Formula & Space group & Functional & Result \\
\hline
B4N3Sb & C2/m & rVV10 & cell volume (32 atoms) 417.8 Å³ \\
Li3Y2InF12 & C2/c & r2SCAN meta-GGA & cell volume (Z = 4) 833.0 Å³ \\
burnt lime (CaO) & - & r2SCAN meta-GGA & cell volume 110.2 Å³; number of formula units Z 4 \\
VMoGe$_4$ & Pmc2$_1$ & rSCAN & cell volume (Z = 2) 184.3 Å³ \\
B3 titanium(IV) carbide & - & DFT (PBEsol) & cell volume 102.8 Å³; number of atoms in the cell 8 \\
Al$_5$N$_2$P$_3$ & Imm2 & MACE-MPA-0 (machine-learned potential) & cell volume 316.8 Å³; number of formula units Z 2 \\
TaAlIr$_3$ & Cmcm & OFR2 & cell volume (20 atoms) 296.2 Å³ \\
yttrium orthoniobate (YNbO$_4$) & P2$_1$ & DFT (PBEsol) & cell volume (12 atoms) 141.0 Å³ \\
Gd$_3$Sm$_2$Si$_{10}$ & P6/mmm & PBE+U & cell volume 296.8 Å³; number of formula units Z 1 \\
NaGdGe$_2$O$_6$ & C2/c & r2SCAN meta-GGA & cell volume (Z = 4) 557.6 Å³; volume per atom 13.94 Å³ \\
Ti$_3$Pt$_3$Ge$_2$Si & Imm2 & DFT (PBEsol) & cell volume 306.2 Å³; number of formula units Z 2 \\
Hf$_3$VO$_8$ & Pmmm & DFT (PBEsol) & cell volume (12 atoms) 121.3 Å³ \\